According to PBEsol, ordered MnAs1.5P2.5 in P1 has a unit cell volume (10 atoms) of 154.0 Å³ and a volume per atom of 15.40 Å³.

According to PET-OMat-S+D3(BJ) (machine-learned potential), MgZnGeO4 in Imma has a volume of the unit cell (28 atoms) of 294.2 Å³ and a volume per atom of 10.51 Å³.

At the OFR2 level, RbK2Cu3AsP in R3m shows a unit cell volume (hexagonal axes, Z = 3) of 566.9 Å³.

According to PBEsol, BaRh2Sb in R-3m has a unit-cell volume (hexagonal axes) of 287.0 Å³ and a number of formula units Z of 3.

According to r2SCAN, AcRh in Fm-3m has a unit-cell volume (Z = 4) of 216.0 Å³.

According to PET-OMat-S (machine-learned potential), Ta2RhCo in P4/mmm has a unit cell volume of 60.21 Å³ and a number of formula units Z of 1.

According to HISS, Hf2PtNiSi2 in R3m has a cell volume V (hexagonal axes) of 308.6 Å³ and a number of atoms in the cell of 18.

At the PET-OMAD-S (machine-learned potential) level, HfV2NbN4 in P-6m2 shows a unit cell volume of 76.99 Å³ and a number of atoms in the cell of 8.